Simulation summary

HSE06 run on CuO12Pb4V3 in P-3, #147 finished: net magnetic moment = 0.00 μB/formula unit
r²SCAN run on Pt7AuO16 in P-1 finished: net magnetisation per formula unit = 0.00 μB
PBEsol run on CdPrSe3Tl in Cmcm, #63 (remark: another spin order may be lower) finished: total magnetic moment = 2.00 μB/formula unit
r2SCAN+rVV10 run on potassium tetrabromogallate in Ama2, #40 finished: net moment per formula unit = 0.00 μB
r2SCAN+U run on CrMn2O6 in P4_2/mnm, #136 finished: magnetic moment = 0.00 μB per formula unit
r2SCAN+rVV10 run on F2OSn2 in C2/m, #12 finished: magnetic moment = 0.00 μB per formula unit
SCAN run on Fe4MgV in F-43m, #216 (remark: doubtful) finished: magnetic moment per formula unit = 7.05 μB
r²SCAN run on Co2Ni3Pt in P3m1, #156 (remark: another spin order may be lower) finished: magnetic moment = 6.19 μB/formula unit
PBEsol run on SrPbSb2 in P4/mmm finished: net moment per formula unit = 0.00 μB
optB86b-vdW run on Ni2O6SbSc in R3, #146 (remark: not the ground state) finished: total spin moment per formula unit = 4.0 μB
r2SCAN+U run on Fe2O3 in C2 finished: magnetic moment per formula unit = 1.43 μB
r²SCAN run on Fe5Ga3 in Cmmm finished: total magnetic moment per formula unit = 13.07 μB